Calculations on CdBeTe2 (#33) with NEVPT2 yield an E(⁴T_1(F)) of Co²⁺ of 0.646 eV and a ⁴T1(P) crystal-field transition energy of divalent cobalt of 2.25 eV.